DFT results

compound & symmetry & method & ΔSO [eV] & spin splitting of the valence band [meV] & conduction-band spin splitting Δc [meV] \\
\hline
BaSrHfSnO₆ & F4̄3m, cubic & r²SCAN with spin–orbit coupling & 0.018 & 0.00 & 0.00 \\